Calculated properties

- La3IrGa [P-1]: r2SCAN volume of the conventional unit cell 292.1 Å³, number of formula units Z 2
- Cu3Sn [P63/mmc]: PET-OMAD-S (machine-learned potential) volume of the conventional unit cell 110.6 Å³, number of atoms in the cell 8